DFT results

compound; symmetry; functional; remark; formation energy per atom [eV/atom]
Al6Pt5; Immm; DFT (r2SCAN); -; -0.99
SnMnCd; P4/nmm; DFT (PBEsol); not the ground state; 0.13
PdNiZr2; Amm2; DFT (r2SCAN); -; -0.54
Ho4BS3; Cmmm; DFT (r2SCAN); -; -1.90
Nb2Tl4O7; P-3m1; DFT (r2SCAN); -; -1.92
Y2Si7O2; R-3m; DFT (r2SCAN); -; -1.25
Ag2TlKBr6; R3; r2SCAN+rVV10; -; -0.78
ZrTi4C4; I4/m; OFR2; -; -0.97
Cu2Mn2Ca3P4; P-3m1; DFT (r2SCAN); -; -0.99
Cr8FeMg3O16; P1; r2SCAN+U; -; -2.51
InPt2Al; Pmm2; PET-OMat-S (machine-learned potential); -; -0.64
Zr2Ni2Cu; Immm; DFT (r2SCAN); -; -0.35